r2SCAN gives Nb$_3$V$_4$W$_2$ (P$\bar{3}$m1) a cell volume V (Z = 1) of 138.2 Å³.

r2SCAN predicts that K$_2$Ag$_2$TiS$_4$ (P4$_2$/mcm) has a cell volume V (Z = 2) of 456.1 Å³.